crystal & space group & functional & remark & result \\
\hline
Li4IClBr2 & I-4 & r²SCAN & - & unit cell volume 409.5 Å³; number of atoms in the cell 16 \\
CrIrZn4 & C2/m & PET-OMat-S (machine-learned potential) & not the ground state & cell volume V 169.2 Å³; number of atoms in the cell 12 \\
MnNbCl$_{6}$ & No. 149 & r2SCAN+U+rVV10 & - & unit-cell volume (8 atoms) 199.0 Å³; volume per atom 24.88 Å³ \\
Cd$_{4}$ZnSe$_{2}$S$_{3}$ & No. 1 & Stillinger-Weber (force field) & - & unit cell volume 249.0 Å³; number of formula units Z 1 \\